DFT results

Q: What does rVV10 give for krypton (P63/mmc) (+1% uniaxial strain along [1-100])?
A: The electron effective mass m* is 0.43 m_0.
In the lab, unstrained Kr (solid, Fm-3m) shows an electron mass of 0.5 m_e (from Wannier series of methyl iodide impurity, impurity absorption spectra).

Task: estimate the r²SCAN result for B5MgO10Y (P21/c).
Answer: convex hull distance ΔE_hull 0.0 meV/atom, crystal binding energy relative to isolated atoms 6.74 eV atom⁻¹ and crystal density 3.60 g/cm^3

Task: estimate the r²SCAN result for a (100) slab of CdNaO4V (Cmcm) (O termination above NaCdVO2, from the bulk band edges).
Answer: surface electron affinity χ 3.27 eV

Task: estimate the r²SCAN result for a (20-1) slab of As3Mo2 (C2/m) (As termination above As and Mo and, on the other side, As termination above Mo and Mo).
Answer: average surface energy of the two slab faces 1.44 J m-2 and average tensile surface stress (τ11 + τ22)/2 1.5 N/m

Task: estimate the r²SCAN result for CaGe2Rh4 (P42/mnm).
Answer: B0 166 GPa

Task: estimate the r²SCAN+D3(BJ) result for AgCu2SbTe4 (I-42m) (+1.5% biaxial strain in the (110) plane).
Answer: average volume per atom 29.4 Å^3/atom

Q: What does r²SCAN+D3(BJ) give for a free-standing 2D crystal of HfSe8Ti2V (P2/m) (2 layers)?
A: The energy of cleavage is 0.45 J m-2.

Q: What does r²SCAN+rVV10 give for RbLaPbF6 (P3)?
A: The formation energy is -3.57 eV atom⁻¹.